DFT results

When monoclinic CuPdF4 (space group Pc) is calculated with r²SCAN, the B0 is 83 GPa.

When a F atom occupying a Te lattice site in monoclinic Cu2Ga2Te3S (space group C2) (Wyckoff 2a (0, 0.73, 0), at the chemical potential limit that most favors the defect) is calculated with r2SCAN+rVV10 with HSE06 band edges, the defect formation energy at the valence band maximum (q = +1) is 1.24 eV, the defect formation energy at the valence band maximum (q = 0) is 2.48 eV and the defect formation energy at the valence band maximum (q = -1) is 2.75 eV.